Simulation summary

GGA-PBEsol predicts that HfZr<sub>5</sub>N<sub>6</sub> in P-6m2, no. 187 has a volume of the conventional unit cell (Z = 1) of 140.1 Å³. DFT-LDA gives GeBiSbSe4 in R3m a volume of the conventional unit cell (hexagonal axes) of 496.1 Å³ and a number of atoms in the cell of 21. GGA-PBEsol predicts that vacancy-ordered double perovskite Rb<sub>2</sub>SeBr<sub>6</sub> has a volume of the conventional unit cell of 1149 Å³ and a number of formula units Z of 4. TPSS predicts that Sr2ZrTiO6 in Fm-3m has a volume of the conventional unit cell of 528.9 Å³ and a number of formula units Z of 4. r²SCAN predicts that YAgAl in P-62m has a volume of the conventional unit cell of 191.2 Å³ and a number of atoms in the cell of 9. SOGGA predicts that B3 beryllium selenide has a volume of the conventional unit cell (8 atoms) of 134.2 Å³. r2SCAN+rVV10 predicts that Ca<sub>4</sub>Ge<sub>2</sub>S<sub>3</sub> in R-3m, no. 166 has a volume of the conventional unit cell (hexagonal axes, 27 atoms) of 622.4 Å³. r²SCAN predicts that La<sub>3</sub>RhC<sub>4</sub> in C2/m, no. 12 has a volume of the conventional unit cell of 285.4 Å³ and a number of atoms in the cell of 16. HSE06+D3 gives PbZnC<sub>8</sub>O<sub>8</sub>N<sub>12</sub>H<sub>20</sub>Cl<sub>4</sub> in P-1, no. 2 a volume of the conventional unit cell (54 atoms) of 585.4 Å³. PET-OMAD-S (machine-learned potential) gives LaCN<sub>2</sub>I in P2<sub>1</sub>/m, no. 11 a volume of the conventional unit cell of 183.0 Å³ and a number of atoms in the cell of 10. Stillinger-Weber (force field) gives Zn<sub>3</sub>Hg<sub>3</sub>Se<sub>2</sub>S<sub>4</sub> in Cm, no. 8 a volume of the conventional unit cell of 563.7 Å³, a number of formula units Z of 2 and a volume per atom of 23.49 Å³. r²SCAN predicts that Y2ZrIr2 in Immm has a volume of the conventional unit cell (10 atoms) of 222.1 Å³. r²SCAN predicts that YCo3B2 in P6/mmm has a volume of the conventional unit cell of 64.00 Å³ and a number of formula units Z of 1. GGA-PBE gives FeCo<sub>3</sub> in Pmm2, no. 25 a volume of the conventional unit cell (Z = 1) of 44.27 Å³. r²SCAN gives GaAl<sub>2</sub>N<sub>3</sub> in Cm, no. 8 a volume of the conventional unit cell of 257.5 Å³ and a number of formula units Z of 4. r²SCAN predicts that bismuth orthoborate in Cc, no. 9 has a volume of the conventional unit cell of 257.2 Å³ and a number of atoms in the cell of 20.